Simulation summary

Within PET-OMat-S (machine-learned potential), In2GaAlSb4 [Pmm2] is found to have a volume of the unit cell of 265.7 Å³ and a number of formula units Z of 1.

In3GaAs3Sb [Pm] was studied in DFT-HSE06, where its volume of the unit cell equals 229.5 Å³, its number of atoms in the cell equals 8 and its volume per atom equals 28.69 Å³.